Calculated properties

[DFT-r2SCAN] Ca-Pd-Au compound CaPd4Au8 (space group I4/mmm): number of electrons in occupied 4d states per Pd atom = 9.4, occupied Pd 4d band center relative to the Fermi level = -2.43 eV, number of electrons in occupied 5d states per Au atom = 9.8, occupied Au 5d band center relative to the Fermi level = -4.00 eV
[DFT-PBEsol] Nb5B6 (niobium boride) (space group Cmmm), -0.5% (001) biaxial strain: computed energy gap = 0.00 eV